Calculated properties

crystal  symmetry  system  functional  remark  result
TaN  P-6m2  Zr migration by the vacancy mechanism, WC-type, on Ta's site, paired with a vacancy of Ta  r2SCAN  -  3D migration barrier 4.15 eV; peak energy of the highest guest-atom jump 2.08 eV
Cr-Ni-Rh compound CrNi2Rh  P4/mmm  -  r2SCAN  -  mean Bader atomic volume of chromium 9.7 Å^3; mean Bader atomic volume of nickel 11.3 Å^3; mean Bader atomic volume of rhodium 15.4 Å^3
CaPt3P  I4mm  (100) surface, 8.0 Å film  r2SCAN  -  surface energy 1.21 J m-2
strontium tin oxide (SrSnO3)  Imma  Ce substituting for Sr, dopant: Ce, 25%  WC  doubtful: the moment doesn't fit the electron count, so bands are partly filled on this k-mesh  net spin magnetisation per cell 0.913 μ_B; maximum site-projected spin moment 0.884 μ_B
scandium zirconium nitride (ScZr2N3)  Immm  -  r2SCAN  -  Δ_SC 0.53 meV; relative variation of the superconducting energy gap Δ 54 %; London length λ_L 35 nm; superconducting coherence length 240 nm; electronic heat capacity coefficient renormalised by electron-phonon coupling 5.4 mJ/(K² mol of formula units); sum of the spin-up and spin-down DOS at the Fermi energy 0.25 per eV per atom
Tb5Si3C  P63/mcm  -  r2SCAN  -  worst-axis ρ_0λ 62.3 ×10⁻¹⁶ Ω m²
Cr2SeSCl2  Pmm2  -  r2SCAN+rVV10  -  electron mass parallel to the b-axis 0.17 m_e; electron effective mass along a 10 m_e; electron effective mass m_e* along the c direction 38 m_e
Bi2GeO5  Cmc21  Bi-on-Ge antisite defect  HSE06  -  ZPL energy for electron capture by the 0 charge state 2.62 eV; Franck–Condon shift for electron capture at charge 0 1.42 eV; ⟨ħω⟩ (e⁻ capture, initial q = 0) 46 meV; classical activation energy for non-radiative electron capture by a centre of charge 0 0.25 eV; emission peak energy for radiative electron capture in charge state 0 1.20 eV; free-to-bound emission linewidth at 300 K (electron capture in charge state 0) 0.71 eV